compound & space group & theory & result \\
\hline
TaNb2Pd & Cmmm & r²SCAN & mean Bader basin volume (Ta) 17.9 Å³; mean Bader basin volume (Nb) 16.2 Å³; mean Bader basin volume (Pd) 18.0 Å³ \\
K2SnS2 & P21/c & r²SCAN+rVV10 & mean Bader basin volume (K) 22.7 Å³; mean Bader basin volume (Sn) 31.4 Å³; mean Bader basin volume (S) 37.1 Å³ \\
CsTl(SH)2 & I4/m & r²SCAN+rVV10 & mean Bader basin volume (Cs) 33.9 Å³; mean Bader basin volume (Tl) 32.5 Å³; mean Bader basin volume (H) 6.6 Å³; mean Bader basin volume (S) 30.3 Å³ \\
Ti2IrPd & Fm-3m & r²SCAN & mean Bader basin volume (Ti) 9.5 Å³; mean Bader basin volume (Ir) 23.6 Å³; mean Bader basin volume (Pd) 18.4 Å³ \\
NbMn2B4 & Immm & r²SCAN & mean Bader basin volume (Nb) 10.7 Å³; mean Bader basin volume (Mn) 9.4 Å³; mean Bader basin volume (B) 8.1 Å³ \\
SrIrO3 & R-3c & r²SCAN & mean Bader basin volume (Sr) 15.1 Å³; mean Bader basin volume (Ir) 12.1 Å³; mean Bader basin volume (O) 11.4 Å³ \\
AcOsH5 & Cmcm & r²SCAN & mean Bader basin volume (Ac) 22.9 Å³; mean Bader basin volume (Os) 18.6 Å³; mean Bader basin volume (H) 6.8 Å³ \\
YMgRh4In2 & P4/mmm & r²SCAN & mean Bader basin volume (Y) 13.0 Å³; mean Bader basin volume (Mg) 5.4 Å³; mean Bader basin volume (Rh) 20.7 Å³; mean Bader basin volume (In) 16.4 Å³ \\
GdRh3C & Pm-3m & r²SCAN & mean Bader basin volume (Gd) 14.9 Å³; mean Bader basin volume (Rh) 16.5 Å³; mean Bader basin volume (C) 7.8 Å³ \\
LaMg2Cu9 & P63/mmc & r²SCAN & mean Bader basin volume (La) 20.2 Å³; mean Bader basin volume (Mg) 6.5 Å³; mean Bader basin volume (Cu) 16.0 Å³ \\
Ac2Ge2O7 & P1 & r²SCAN & mean Bader basin volume (Ac) 21.4 Å³; mean Bader basin volume (Ge) 8.1 Å³; mean Bader basin volume (O) 15.7 Å³ \\
Co4ZnGa5 & P4/mmm & r²SCAN & mean Bader basin volume (Co) 12.1 Å³; mean Bader basin volume (Zn) 13.5 Å³; mean Bader basin volume (Ga) 12.3 Å³ \\